Simulation summary

When hexagonal W8Sn5O22 in P6_3/m, #176 is calculated with DFT (r2SCAN), the phonon mean free path at 50% cumulative lattice thermal conductivity at 300 K (BTE, r2SCAN) is 78.3 nm, the Tr(κ_L)/3 of the isotopically pure material at 300 K (BTE, r2SCAN functional) is 3.75 W/mK and the four-phonon scattering fraction for heat-carrying modes at 300 K from the Boltzmann transport equation with r2SCAN is 10.7 %.